DFT results

Within DFT-r2SCAN, Y<sub>3</sub>Ca<sub>5</sub>Se<sub>8</sub> (R-3m, No. 166) is found to have a rigidity modulus of 41 GPa and a Young modulus of 101 GPa.
Within DFT-r2SCAN, Al<sub>6</sub>Fe<sub>5</sub>Mn (Cmmm, No. 65) is found to have a rigidity modulus of 70 GPa and a Young modulus of 178 GPa.
TaHf<sub>4</sub>N<sub>4</sub> (I4/m, No. 87) was studied in DFT-r2SCAN, where its rigidity modulus equals 158 GPa, its Young modulus equals 395 GPa, its ν equals 0.25, its calculated density equals 14 g/cm^3, its hydrostatic bulk modulus equals 263 GPa and its universal elastic anisotropy (A<sub>U</sub>) equals 0.12.
Within DFT-r2SCAN, ZnCuO<sub>2</sub> (C2/m, No. 12) is found to have a rigidity modulus of 56 GPa and a Young modulus of 151 GPa.
Ti6BBi2 (P-62m) was studied in DFT-r2SCAN, where its rigidity modulus equals 68.1 GPa, its Young modulus equals 171 GPa, its ν equals 0.26, its calculated density equals 7.55 g/cm^3, its hydrostatic bulk modulus equals 117 GPa and its universal elastic anisotropy (A<sub>U</sub>) equals 0.09.
Within DFT-r2SCAN, PtRh<sub>2</sub>Hf (P4/mmm, No. 123) is found to have a rigidity modulus of 135 GPa, a Young modulus of 344 GPa, a ν of 0.27, a calculated density of 15.7 g/cm^3, a hydrostatic bulk modulus of 247 GPa and a universal elastic anisotropy (A<sub>U</sub>) of 0.31.
V<sub>8</sub>Nb<sub>3</sub>Zr (P3m1, No. 156) was studied in DFT-r2SCAN, where its rigidity modulus equals 21.3 GPa, its Young modulus equals 61.5 GPa, its ν equals 0.44, its calculated density equals 6.99 g/cm^3, its hydrostatic bulk modulus equals 182 GPa and its universal elastic anisotropy (A<sub>U</sub>) equals 0.29.
Within r2SCAN+U, CoPtO4 (P21/c) is found to have a rigidity modulus of 111 GPa, a Young modulus of 279 GPa, a ν of 0.26, a calculated density of 9.01 g/cm^3, a hydrostatic bulk modulus of 189 GPa and a universal elastic anisotropy (A<sub>U</sub>) of 2.0.